Calculated properties

When HfSi in Cmcm is calculated with DFT-PBEsol, the cell volume V is 133.0 Å³, the number of formula units Z is 4 and the volume per atom is 16.62 Å³. We ran DFT-PBEsol on beta-disodium disulfide in No. 194 and found that its unit cell volume is 173.3 Å³ and its number of atoms in the cell is 8.